Formula & Space group & Functional & Remark & Result \\
\hline
tetragonal Cu1 Gd2 O4 & I4/mmm & r²SCAN+U & - & net magnetic moment 0.00 μB/formula unit \\
Y2O2(O2) & C2/m & r²SCAN & - & magnetic moment 0.00 μB/formula unit \\
rhombohedral Be1 O3 Si1 & R3̄c & r²SCAN & - & total magnetic moment per formula unit 0.00 μ_B \\
monoclinic Cl7 Mo1 V2 & C2/m & r²SCAN+U+rVV10 & - & total spin moment 0.00 μB per formula unit \\
monoclinic Cl2 K4 O1 & C2/m & r²SCAN & - & magnetic moment per formula unit 0.00 μB \\
cubic Ni2 Sc1 & Fd3̄m & MS2 & - & net magnetic moment 0.00 μB/formula unit \\
tetragonal Be1 H1 Ni3 & P4/mmm & r²SCAN & - & total magnetic moment 0.00 μB per formula unit \\
NbBS & R3m & r²SCAN+rVV10 & - & net moment 0.00 μB/formula unit \\
rhombohedral Ca1 F6 Si1 & R3̄ & r²SCAN0 & - & total magnetic moment 0.00 μB per formula unit \\
cubic Mn1 Ni6 S8 & Fm3̄m & PBE & another spin order may be lower & total spin moment 2.67 μB/formula unit \\
hexagonal Ca1 Sr1 & P6̄m2 & PBE & - & net magnetic moment 0.00 μB/formula unit \\
Mn2NiAuSb2 & R3m & LAK & - & magnetic moment per formula unit 9.03 μB \\
monoclinic Co5 Ni2 Ru3 & Cm & PBEsol & another spin order may be lower & total spin moment 7.42 μB/formula unit \\
tetragonal Ba1 Fe2 Hf1 O6 & P4/mmm & PBEsol & another spin order may be lower & magnetic moment 4.09 μB per formula unit \\
Y16NiRu15O48 & P-1 & r²SCAN & the magnetic order is undecided & magnetic moment per formula unit 14.00 μB \\
tetragonal Bi2 Gd1 I1 O4 & P4/mmm & PBEsol & other calculations of this phase find no net moment & net magnetic moment 7.00 μB per formula unit \\
hexagonal Al3 As3 Mn6 Ta1 & P6̄m2 & WC & another spin order may be lower & total magnetic moment per formula unit 11.78 μ_B \\
orthorhombic Ga1 In1 Sb2 & Pna2₁ & r²SCAN+rVV10 & - & net moment per formula unit 0.00 μB \\
TiTaSi & Fddd & r²SCAN & - & net magnetic moment 0.00 μB/formula unit \\
VCoB & Pnma & PBEsol & - & magnetic moment 0.00 μB/formula unit \\
Fe2Co2Pd & I4/mmm & optB88-vdW & another spin order may be lower & magnetic moment 8.83 μB/formula unit \\
V2Ni5Pd & I4/mmm & LDA & another spin order may be lower & total spin moment per formula unit 2.20 μB \\
MnBeSe2 & P-4m2 & WC & another spin order may be lower & magnetic moment 5.0 μB/formula unit \\
monoclinic Cd1 La1 Na1 O6 Te1 & Pc & HSEsol & - & magnetic moment 0.00 μB/formula unit \\